According to r2SCAN+rVV10, the (010) surface of Ba3SiI2 (Fddd) (ending in Ba over BaSiI2) has a directionally averaged tensile surface stress of 0.3 N/m.
According to hybrid DFT (HSE06), RbBrCl3 (P1) has a calculated E$_g$^dir of 3.60 eV and a calculated E$_{gap}$ with SO coupling of 3.48 eV.